| Compound | Space group | Theory | Remark | Result |
|---|---|---|---|---|
| Li2TaNbO6 | R3 | PBE | - | cell volume V (hexagonal axes, 30 atoms) 325.7 Å³ |
| SmLa2O4Cl | P4/mmm | SevenNet-l3i5 (machine-learned potential) | - | volume of the unit cell 155.1 Å³; number of formula units Z 1; volume per atom 19.39 Å³ |
| MgY2Au | P4/mmm | optB88-vdW | - | unit cell volume 98.28 Å³; number of atoms in the cell 4 |
| MgIn2SiN4 | I-42m | PBEsol | - | unit cell volume 206.6 Å³; number of atoms in the cell 16 |
| Zr6FeSb | Fm-3m | PBE | - | volume of the unit cell (32 atoms) 676.5 Å³ |
| Li2VO2 | P-3m1 | r2SCAN | - | unit cell volume (5 atoms) 43.15 Å³ |
| BaSrTiSnO6 | I-4 | rigid-ion Morse (force field) | doubtful | cell volume V (Z = 2) 261.6 Å³ |
| antifluorite Li2S | Fm-3m | PET-OMAD-S (machine-learned potential) | - | cell volume 180.6 Å³; number of atoms in the cell 12 |